{"compound": "yttrium gallium silicide (Y2GaSi2)", "space_group": "#12", "method": "AM05", "unit cell volume (10 atoms) [Å³]": 197.7}
{"compound": "copper gallium aluminum sulfide (Cu2GaAlS4)", "space_group": "#82", "method": "DFT (PBEsol)", "unit cell volume [Å³]": 290.5, "number of formula units Z": 2, "volume per atom [Å³]": 18.16}
{"compound": "La2CoZrO6", "space_group": "Fm-3m", "method": "MACE-MPA-0 (machine-learned potential)", "remark": "not the ground state", "unit cell volume (Z = 4) [Å³]": 531.4, "volume per atom [Å³]": 13.29}
{"compound": "LiBaN", "space_group": "P42/mmc", "method": "r2SCAN meta-GGA", "unit cell volume (Z = 2) [Å³]": 123.5, "volume per atom [Å³]": 20.59}
{"compound": "cesium chloride (CsCl)", "space_group": "#194", "method": "PET-OMAD-S (machine-learned potential)", "unit cell volume [Å³]": 201.5, "number of formula units Z": 2}
{"compound": "Ag2CdSe2SnTe2", "space_group": "#40", "method": "DFT (PBEsol)", "unit cell volume [Å³]": 964.8, "number of formula units Z": 4}
{"compound": "Ge7S2Se5", "space_group": "#12", "method": "PET-MAD-S 1.6 (machine-learned potential)", "unit cell volume [Å³]": 613.3, "number of atoms in the cell": 28}
{"compound": "lanthanum tungsten antimonide (LaWSb3)", "space_group": "#57", "method": "DFT (PBE)", "unit cell volume [Å³]": 524.1, "number of formula units Z": 4}
{"compound": "iridium boride (IrB)", "space_group": "#216", "method": "r2SCAN+rVV10", "unit cell volume (8 atoms) [Å³]": 102.6, "volume per atom [Å³]": 12.83}
{"compound": "strontium bromide (SrBr2)", "space_group": "#11", "method": "r2SCAN meta-GGA", "unit cell volume [Å³]": 208.6, "number of formula units Z": 2}
{"compound": "B4In2N3P3", "space_group": "#21", "method": "DFT (PBEsol)", "unit cell volume (Z = 2) [Å³]": 281.3}
{"compound": "yttrium gold germanide (Y2AuGe)", "space_group": "#38", "method": "r2SCAN meta-GGA", "unit cell volume [Å³]": 190.0, "number of atoms in the cell": 8}
{"compound": "BrCl2Cs3", "space_group": "#164", "method": "PBEsol+D3(BJ)", "unit cell volume (Z = 1) [Å³]": 243.7}
{"compound": "copper nickel oxide (Cu2NiO2)", "space_group": "#15", "method": "r2SCAN+U", "unit cell volume [Å³]": 250.8, "number of formula units Z": 4}
{"compound": "cadmium titanium oxide (Cd6TiO8)", "space_group": "#225", "method": "r2SCAN meta-GGA", "unit cell volume [Å³]": 804.6, "number of formula units Z": 4}
{"compound": "B31 NiSi", "method": "SevenNet-0 (machine-learned potential)", "unit cell volume (8 atoms) [Å³]": 97.47}
{"compound": "Zr-Ga-Sn compound Zr5GaSn3", "space_group": "#193", "method": "r2SCAN meta-GGA", "unit cell volume (Z = 2) [Å³]": 386.1}
{"compound": "wolframite-type MgO4W", "space_group": "#13", "method": "HSE06 hybrid DFT", "unit cell volume (12 atoms) [Å³]": 131.2}
{"compound": "Cd2ZnS3", "space_group": "F222", "method": "DFT (PBEsol)", "unit cell volume [Å³]": 547.6, "number of formula units Z": 4, "volume per atom [Å³]": 22.82}
{"compound": "cubic HfO2", "space_group": "#225", "method": "DFT (PBE)", "unit cell volume [Å³]": 132.5, "number of formula units Z": 4}
{"compound": "Mg-Pd-Ag compound MgPd5Ag2", "space_group": "#139", "method": "r2SCAN meta-GGA", "unit cell volume [Å³]": 249.8, "number of atoms in the cell": 16}
{"compound": "GaAl2N3", "space_group": "Cm", "method": "MACE-MPA-0 (machine-learned potential)", "unit cell volume (Z = 4) [Å³]": 264.4}
{"compound": "gallium arsenide (GaAs)", "method": "PBE+D3(BJ)", "unit cell volume [Å³]": 185.4, "number of formula units Z": 4}
{"compound": "cesium sodium titanium oxide (CsNaTiO3)", "space_group": "#63", "method": "r2SCAN meta-GGA", "unit cell volume (Z = 4) [Å³]": 378.7, "volume per atom [Å³]": 15.78}